Computed values

Compound & Symmetry & Method & Remark & Result \\
\hline
LaYSe3 & P3m1 & DFT (LDA) & - & unit-cell volume (5 atoms) 132.3 Å³ \\
hexagonal Mn$_4$SeTe$_3$ & #187 & DFT (PBEsol) & not the ground state & unit cell volume 158.7 Å³; number of formula units Z 1 \\